{"compound": "Pr2Hf2O5S2", "space_group": "I4/mmm", "method": "MACE-MPA-0 (machine-learned potential)", "volume of the conventional unit cell (22 atoms) [Å³]": 390.2}
{"compound": "double perovskite Sr2NiReO6", "method": "PET-OMat-S (machine-learned potential)", "volume of the unit cell [Å³]": 251.7, "number of formula units Z": 2}
{"compound": "Ni4TiSi3", "space_group": "Cmm2", "method": "PET-OMat-S (machine-learned potential)", "cell volume V (Z = 2) [Å³]": 191.3, "volume per atom [Å³]": 11.95}
{"compound": "GaSBr", "space_group": "Pca21", "method": "PBE", "unit cell volume [Å³]": 376.7, "number of formula units Z": 4}